Computed values

RbLaS2 (R3m, No. 160) / PBEsol / lowest optical phonon at the zone centre (negative if imaginary): 61.31 cm⁻¹ / mean lattice thermal conductivity at 300 K: 2.715 W/(m K) / lattice thermal conductivity across the c axis at 300 K: 3.382 W/(m K) / lattice thermal conductivity along the c axis at 300 K: 1.382 W/(m K) / mean lattice thermal conductivity at 300 K with a single isotope of each element: 2.729 W/(m K)
Sr$_4$ZnIn (P4/mmm, tetragonal), -1.2% uniaxial strain parallel to [001] / SevenNet-0 (machine-learned potential) / lowest optical phonon at the zone centre (negative if imaginary): 22.43 cm⁻¹
RbAlPH (P6$_3$mc, hexagonal) / HSE06 / lowest optical phonon at the zone centre (negative if imaginary): 61.39 cm⁻¹
Ni$_6$In$_2$N (Fm$\bar{3}$m, cubic) / SevenNet-0 (machine-learned potential) / lowest optical phonon at the zone centre (negative if imaginary): 67.34 cm⁻¹
Al$_3$B$_2$As$_5$ (Imm2, orthorhombic), +3% biaxial strain in (100), no Poisson relaxation / PBEsol / lowest optical phonon at the zone centre (negative if imaginary): 76.41 cm⁻¹
Y$_6$SbO$_{12}$ (R$\bar{3}$, rhombohedral) / PBEsol / lowest optical phonon at the zone centre (negative if imaginary): 125.2 cm⁻¹
LiInSe2 (P-4m2) / PET-MAD-S 1.6 (machine-learned potential) / lowest optical phonon at the zone centre (negative if imaginary): 64.96 cm⁻¹
In$_3$GaSeS$_3$ (Pm, monoclinic), biaxially strained by -2% in the (001) plane / PBEsol (remark: doubtful: it relaxed to a cell whose proportions differ from the given one's by over 8%) / lowest optical phonon at the zone centre (negative if imaginary): 43.20 cm⁻¹